Calculated properties

| crystal | space group | method | result |
|---|---|---|---|
| TiZn₄Mg₁₁S₁₆ | Fmm2, #42 | r2SCAN | conventional cell volume (Z = 4) 2212 Å³ |
| NbTi₇N₈ | C2/m, #12 | rSCAN | conventional cell volume (32 atoms) 308.5 Å³ |